LiAl2 intermetallic (space group Fm-3m, cubic) by DFT-HSE06 → density of states within about 0.2 eV of the Fermi level 0.314 states/eV per atom, mean Fermi velocity 13.08 10⁵ m/s
Na3NdBr6 (sodium neodymium bromide) (space group R-3, rhombohedral) by r2SCAN+rVV10 → shear modulus 9 GPa, Young's modulus 22 GPa
TiPdPt6 intermetallic (space group P4/mmm, tetragonal) by DFT-r2SCAN → mean interband ε2 from 800 to 2500 nm 56
beta-Ge3N4 by DFT-r2SCAN → electrons per atom (filled shells, Ge 4s) 0.8, band centre from the valence band top (filled shells, Ge 4s) -10.02 eV, electrons per atom (filled shells, Ge 4p) 1.2, band centre from the valence band top (filled shells, Ge 4p) -4.83 eV, electrons per atom (filled shells, N 2p) 4.4, band centre from the valence band top (filled shells, N 2p) -3.51 eV
Ba2Sc2Bi2As (space group I4/mmm) by r2SCAN+rVV10 → formation energy -1.15 eV/atom
ZnTa2O6 (zinc tantalum oxide) (space group Imm2, orthorhombic) by DFT-r2SCAN → cohesive energy with spin-orbit coupling 6.47 eV/atom
Ba4Ag4Ge2Te9(121) slab (space group Pbam, orthorhombic) by DFT-r2SCAN → surface energy 0.40 J/m2
LiBS2O8 (space group Pc, monoclinic) by DFT-r2SCAN → energy above hull 0.0 meV/atom, cohesive energy 4.81 eV/atom, density 2.28 g/cm³
Sr3Ca2Cu intermetallic (space group Immm, orthorhombic) by DFT-r2SCAN → mean Bader charge (Sr) 0.99 e, mean Bader charge (Ca) -0.48 e, mean Bader charge (Cu) -2.00 e
Zn12In intermetallic (space group I4/mmm, tetragonal) by DFT-r2SCAN → states at the Fermi level per eV per atom of its element (Zn 3d) 0.008, states at the Fermi level per eV per atom of its element (In 5s) 0.16, states at the Fermi level per eV per atom of its element (In 5p) 0.22
CoRuSi (cobalt ruthenium silicide) (space group P4/nmm, tetragonal) by DFT-r2SCAN → reflectance (450 nm) 48 %, reflectance (550 nm) 51 %, reflectance (633 nm) 53 %, reflectance (650 nm) 53 %
orthorhombic perovskite CaMnO3(010)/cubic antiperovskite Sr3BiN(100) interface, fit 3 by r2SCAN+rVV10 → work of separation 2.24 J/m², shortest distance across 1.68 Å
La4CoGe (lanthanum cobalt germanide) (space group C2/c, monoclinic) by DFT-r2SCAN → plasma frequency 2.02 eV, rms Fermi velocity 2.74 ×10⁵ m/s, resistivity times mean free path 35.6 ×10⁻¹⁶ Ω m², lowest plasma frequency 1.72 eV, highest plasma frequency 2.22 eV, resistivity times mean free path along best axis 30.1 ×10⁻¹⁶ Ω m²
VPdSi (space group Pnma) by DFT-r2SCAN → mean spins with what they induce (V) 2.08 μB
YZr2Rh intermetallic (space group Immm, orthorhombic) by DFT-r2SCAN → theoretical band gap 0.00 eV
Ba3AlSn2O9 (space group P-3m1) by DFT-r2SCAN → field gradient Vzz (Al) 0.09 ×10²¹ V/m², field gradient's asymmetry (Al) 0.00, quadrupole coupling size (Al) 0.321 MHz, highest NQR line (Al) 0.096 MHz, field gradient Vzz (Sn) -0.31 ×10²¹ V/m², field gradient's asymmetry (Sn) 0.00
CuAl3As2Se2 (space group P-4m2) by DFT-r2SCAN → highest polar longitudinal frequency 405 cm-1
Sr6CaSn(BO3)6 (space group R-3) by DFT-r2SCAN → strongest Raman line 360 cm-1, strongest Raman line percent of area 24, strongest Raman line efficiency 35 ×10⁻⁹ per cm per sr, total Raman efficiency 150 ×10⁻⁹ per cm per sr, mean electronic permittivity 3.01
CsCdIn2Cl5 (cesium cadmium indium chloride) (space group I4/mcm, tetragonal) by r2SCAN+rVV10 → nearest neighbours (Cd–Cl) 2.47 Å, nearest neighbours (In–Cl) 3.04 Å, nearest neighbours (Cs–Cl) 3.50 Å
Cs4PtP2 (cesium platinum phosphide) (space group R-3m, rhombohedral) by r2SCAN+rVV10 → formation energy -0.51 eV/atom
ZrSnS3 (space group P21/m), 119Sn Mössbauer spectrum by r2SCAN+rVV10 → isomer shift against CaSnO3 or SnO2 (Sn) 3.49 mm/s, quadrupole splitting (Sn) -1.02 mm/s, field gradient Vzz (Sn) 11.2 ×10²¹ V/m², field gradient's asymmetry (Sn) 0.80
YScWO6 (space group P-31c) by DFT-r2SCAN → energy above hull 33 meV/atom, cohesive energy 6.92 eV/atom, density 5.99 g/cm³, formation energy with spin-orbit coupling -3.226 eV/atom
MgSiAsP (space group I212121) by r2SCAN + SOC → undoped carriers of each sign (900 K) 3.9e+15 per cm³
ordered Ba3Sr0.25Ca0.75Ru2O9 (space group P-3m1, trigonal) by DFT-r2SCAN → electron mass (in the ab plane) 2.4 m_e